Calculated properties

We ran r2SCAN on Mo4Si (space group Pnnm) and found that its unit cell volume (30 atoms) is 448.8 Å³.